Within r²SCAN+rVV10, AgAlSiTe4 (space group I-4) (at 600 K) is found to have a median free path (heat carriers) of 37 nm, a median speed (heat carriers) of 1.7 km/s and a median lifetime (heat carriers) of 19 ps.

Pd2RhTi2 (space group Cmcm) was studied in r2SCAN, where its field gradient Vzz (Ti) equals 0.72 ×10²¹ V/m², its field gradient's asymmetry (Ti) equals 0.00, its quadrupole coupling size (Ti) equals 4.31 MHz, its highest NQR line (Ti) equals 0.923 MHz, its field gradient Vzz (Rh) equals -6.06 ×10²¹ V/m² and its field gradient's asymmetry (Rh) equals 0.00.

Within r²SCAN+D3(BJ), Sc2Te2S (space group R-3m) (remark: doubtful: the gap is so narrow that the bands may be crossed or inverted) is found to have a calculated smallest direct gap of 1.048 eV.

Ni2SnY (space group P63/mmc) was studied in r2SCAN, where its absorption of a small sphere in water (400 to 700 nm) equals 23 μm²/μm³ and its absorption of a small sphere in water (700 to 1350 nm) equals 7.3 μm²/μm³.

non-crystalline Te39Ge30S26Se5 was studied in r²SCAN with HSE06's shift (remark: a learned potential made the glass), where its refractive index at 1550 nm equals 3.376.

BiRh4Sn3 (space group Pm) was studied in r2SCAN, where its interband ε2 (0.5 eV) equals 18, its interband ε2 (0.75 eV) equals 20, its interband ε2 (1 eV) equals 36, its interband ε2 (1.25 eV) equals 26, its interband ε2 (1.5 eV) equals 23 and its interband ε2 (2 eV) equals 16.

Within r²SCAN with HSE06 band edges, interstitial Ba in Ba4Hf3O10 (space group I4/mmm) (in the growth that favours it most) is found to have a formation energy with Fermi level at valence band top (charge 0) of 6.32 eV.

Within HSE06, the point defect Al_Ge in As4BeGe2Zn (space group I-4) (2b site (0, 0, 0.5)) is found to have a transition level above valence band (0/-1) of 0.03 eV and a transition level below conduction band (0/-1) of 1.28 eV.

Within r2SCAN, Mg4MnN8Nb3 (space group R-3m) is found to have a site moments (Mn) of 3.62 μB and a site moments (Nb) of 0.03 μB.

BaCsMnS4 (space group P21/m) was studied in r²SCAN with spin–orbit coupling, where its spin magnetisation equals 0.12 T.

Within r²SCAN+U, CdCs4F12Ni3 (space group R-3m) is found to have a net magnetic moment of 0.00 μB/atom.

Cl2O3TeZn2 (space group Pccn) was studied in r²SCAN+rVV10, where its energy above hull equals 0.0 meV/atom, its cohesive energy equals 3.54 eV/atom, its density equals 4.14 g/cm³ and its formation energy with spin-orbit coupling equals -1.403 eV/atom.

Within r²SCAN+rVV10, non-crystalline Ta2O5–WO3–BaO–TiO2 (19.8 mol% Ta2O5, 37.1 mol% WO3, 22.8 mol% BaO, 20.4 mol% TiO2) (remark: a learned potential made the glass) is found to have a Cahill-Pohl minimum thermal conductivity at 300 K of 0.59 W/(m K), a Cahill-Pohl minimum thermal conductivity at high temperature of 0.61 W/(m K), a longitudinal speed of sound of 3.32 km/s and a transverse speed of sound of 1.80 km/s.

SrRuO3 (space group Cmmm) was studied in r2SCAN, where its mean Bader charge (Sr) equals 1.62 e, its mean Bader charge (Ru) equals 1.76 e and its mean Bader charge (O) equals -1.13 e.

Conduction-band electrons in CaO4Sn2 (space group Imma) was studied in r²SCAN with spin–orbit coupling, where its highest power factor over relaxation time (with a coefficient of at least 100 microvolt per K, 300 K) equals 12 ×10¹⁰ W/(m K² s).

F6HgTlY (space group P312) was studied in r2SCAN, where its energy above hull equals 124 meV/atom, its cohesive energy equals 4.17 eV/atom, its density equals 5.67 g/cm³ and its formation energy with spin-orbit coupling equals -2.818 eV/atom.